DFT results

crystal & space group & theory & volume [Å³ per atom] \\
\hline
La2NiZn & Amm2 & PBEsol & 24 \\